Simulation summary

Formula & Space group & Functional & Remark & Result \\
\hline
Ga$_2$AlInO$_6$ & R3, #146 & DFT-PBEsol & - & unit cell volume (hexagonal axes, 30 atoms) 304.7 Å³ \\
Sb$_2$S$_3$ (antimony trisulfide) & R-3m, #166 & rev-vdW-DF2 & - & unit cell volume (hexagonal axes) 369.4 Å³; number of formula units Z 3; volume per atom 24.63 Å³ \\
Cd2SSe & Cm & Stillinger-Weber (force field) & - & unit cell volume (16 atoms) 419.7 Å³ \\
CoAgCu3 & I4mm & PET-OMat-S (machine-learned potential) & - & cell volume 128.7 Å³; number of atoms in the cell 10; volume per atom 12.87 Å³ \\
Be35PdO36 & Cm & DFT-r2SCAN & - & volume of the unit cell 1015 Å³; number of formula units Z 2 \\
Al$_7$Pt$_5$ & Amm2, #38 & EAM (force field) & - & volume of the unit cell 366.9 Å³; number of atoms in the cell 24 \\
Zn$_6$RhNiSr$_2$ & Fm-3m, #225 & DFT-r2SCAN & - & volume of the conventional unit cell 832.0 Å³; number of formula units Z 4 \\
CrF3 & R-3c & r2SCAN+U & - & volume of the unit cell (hexagonal axes) 278.4 Å³; number of atoms in the cell 24 \\
YAuOSe & P4/nmm & DFT-PBEsol & - & cell volume V 141.3 Å³; number of formula units Z 2 \\
Tl$_3$Au & Pm-3m, #221 & DFT-r2SCAN & - & conventional cell volume 106.4 Å³; number of formula units Z 1 \\
NiPt$_2$RuMo$_4$ & Amm2, #38 & PET-OMat-S (machine-learned potential) & - & cell volume 236.0 Å³; number of atoms in the cell 16; volume per atom 14.75 Å³ \\
Bi$_{13}$Lu$_3$O$_{24}$ & R3, #146 & DFT-r2SCAN & - & unit cell volume (hexagonal axes, 120 atoms) 2050 Å³ \\
rock-salt ZrC & Fm-3m & SevenNet-0 (machine-learned potential) & - & unit cell volume (8 atoms) 105.3 Å³ \\
AgCuAu$_2$Ba$_4$As$_4$ & Imm2, #44 & DFT-r2SCAN & - & volume of the unit cell (Z = 2) 649.8 Å³ \\
PdCoFeV & Pmmm, #47 & DFT-r2SCAN & doubtful & unit-cell volume (4 atoms) 51.25 Å³ \\
NbMoCo6 & P4/mmm & SOGGA & - & unit cell volume 90.94 Å³; number of formula units Z 1 \\
Pd$_3$Cu & I4/mmm, #139 & PET-OMat-S (machine-learned potential) & - & cell volume (8 atoms) 116.1 Å³ \\
YGaN2 & R-3m & DFT-PBE & - & volume of the conventional unit cell (hexagonal axes) 146.6 Å³; number of atoms in the cell 12 \\
rhombohedral antimony & R-3m, #166 & BEEF-vdW & - & unit cell volume (hexagonal axes) 201.3 Å³; number of atoms in the cell 6; volume per atom 33.56 Å³ \\
low-pressure magnesium boron nitride & - & r2SCAN+rVV10 & - & volume of the unit cell (14 atoms) 172.2 Å³ \\
GaInNAs & Pmn21 & DFT-HSE06 & - & cell volume 149.7 Å³; number of formula units Z 2; volume per atom 18.71 Å³ \\
H (hydrogen) & P6$_3$/mmc, #194 & sX-LDA & - & unit cell volume 31.72 Å³; number of atoms in the cell 4; volume per atom 7.929 Å³ \\
Be$_3$HgCdSe$_5$ & Imm2, #44 & PET-MAD-S 1.6 (machine-learned potential) & - & unit cell volume 429.0 Å³; number of atoms in the cell 20; volume per atom 21.45 Å³ \\
Cu$_8$Ag & P-31m, #162 & DFT-PBEsol & - & unit cell volume (Z = 1) 107.9 Å³ \\
(NO)(PF$_6$) (nitrosonium hexafluorophosphate) & P2$_1$, #4 & r2SCAN+rVV10 & - & conventional cell volume (Z = 2) 210.1 Å³; volume per atom 11.67 Å³ \\
Ni$_6$HfGe & P-6m2, #187 & SCAN+rVV10 & - & volume of the conventional unit cell (8 atoms) 92.48 Å³; volume per atom 11.56 Å³ \\
BiTlNaCs & R3m, #160 & DFT-r2SCAN & - & unit cell volume (hexagonal axes) 496.7 Å³; number of atoms in the cell 12 \\
Mo$_2$Cu$_2$NaCl$_9$ & P-6, #174 & DFT-r2SCAN & - & unit cell volume (14 atoms) 331.4 Å³; volume per atom 23.67 Å³ \\
Al$_5$Cu$_4$Rh$_3$ & Cmm2, #35 & DFT-PBEsol & - & cell volume (24 atoms) 324.2 Å³ \\
SrNb$_2$O$_6$ (strontium metaniobate) & P-3c1, #165 & DFT-r2SCAN & - & volume of the conventional unit cell 261.5 Å³; number of formula units Z 2; volume per atom 14.53 Å³ \\
Ga$_2$Cd$_3$Pt$_3$ & Pmm2, #25 & DFT-PBEsol & - & volume of the unit cell (8 atoms) 134.8 Å³ \\
Rh$_3$TaB & Pm-3m, #221 & vdW-DF2 & - & cell volume V 73.80 Å³; number of formula units Z 1; volume per atom 14.76 Å³ \\